r2SCAN with HSE06 band edges gives the point defect P$_{S}$ in Tb$_{2}$S$_{3}$ (Pnma, no. 62) (Wyck. 4c, x/a = 0.12, y/b = 0.25, z/c = 0.94) an emission bandwidth at 300 K for hole capture by a center of charge -1 of 0.33 eV.
OFR2 predicts that Cd substituting for Ca in Ba2CaBiO6 (R-3) (1 in 4) has a DOS near E$_{F}$ (about ±0.4 eV) of 0.839 states/eV per atom.
r2SCAN predicts that PdSnP (P2$_{1}$/c, no. 14) has a total DOS at the Fermi energy calculated with SOC of 0.14 per eV per atom.
r2SCAN gives RhB (P6$_{3}$/mmc, no. 194) a mean vibrational wavenumber of the Rh sublattice of 187 1/cm and a mean vibrational wavenumber of the B sublattice of 474 1/cm.
r2SCAN predicts that La$_{2}$Ag$_{3}$AuSn$_{4}$ (P$\bar{4}$m2, no. 115) has an ε$_{2}$^inter(0.5 eV) of 53, an ε$_{2}$^inter(0.75 eV) of 27, an ε$_{2}$^inter(1 eV) of 24, an ε$_{2}$^inter(1.25 eV) of 24, an ε$_{2}$^inter(1.5 eV) of 23 and an ε$_{2}$^inter(2 eV) of 19.
HSE06 gives UHCl$_{6}$ (P$\bar{1}$, no. 2) a calculated E$_{g}$ of 3.56 eV.
r2SCAN+SOC predicts that ZnGa$_{2}$Te$_{3}$S (P1, no. 1) has an undoped Seebeck coefficient at 900 K of -336 uV/K.
PBEsol gives MnCo$_{5}$Sb (P4/mmm, no. 123) (remark: doubtful: the cells may be in different spin or electronic states, so their differences needn't come from the stated change) a DOS near E$_{F}$ (about ±0.2 eV) of 1.230 states/eV per atom, a near-E$_{F}$ spin polarization of 27.43 % and a maximum site-projected spin moment of 1.374 Bohr magnetons.